Computed values

hexagonal BaCdOSe in P63mc, -0.75% biaxial strain in the (0001) plane by LDA => strain energy 0.872 meV atom⁻¹, average in-plane stress (σ_xx + σ_yy)/2 (tensile > 0) -0.788 GPa
orthorhombic Ga3PSe3 in Pmn21 by r²SCAN => centre of the most intense infrared absorption band 279 1/cm, infrared intensity I_IR of the strongest IR-active phonon 267 km/mol, infrared intensity sum 1637 km/mol, maximum polar LO phonon wavenumber 390 1/cm
monoclinic AlBi2O6Sc in P21/c by r²SCAN => average QTAIM charge of Bi 1.94 e, average QTAIM charge of Sc 2.08 e, average QTAIM charge of Al 2.59 e, average QTAIM charge of O -1.42 e
tetragonal Ga2SiZr in P4/mmm by LDA => density of electronic states g(E) within roughly 0.2 eV on either side of the Fermi level 0.515 states/eV per atom
orthorhombic AlY in Cmcm by r²SCAN => unscreened Drude plasma energy 2.62 eV, minimum Drude plasma frequency over polarization directions 1.90 eV, lowest plasmon energy 13.49 eV, −Re(ε)/Im(ε) at a wavelength of 633 nm 0.18, solar absorptance of an opaque sample 42 %, daylight transmission at 10 nm thickness 27 %
cubic potassium manganese trichloride (KMnCl3) in Pm-3m by r2SCAN+U => volume 25.4 Å^3/atom
MgNiGa4 in Cmcm by r²SCAN => modulus of elasticity in shear 34.9 GPa, elastic modulus 92.2 GPa, ν 0.32, mass density 6.24 g/cm3, bulk modulus of elasticity 85.8 GPa, universal anisotropy index A^U 1.1
trigonal Li2Se2Sr in P-3m1 by PET-OMat-S (machine-learned potential) => c44 27.49 GPa, polycrystalline Poisson's ratio ν (Hill average) 0.214, isotropic aggregate V_P 4.405 km/s, shear sound speed (polycrystalline) 2.656 km/s, Θ_D (elastic) 305.6 K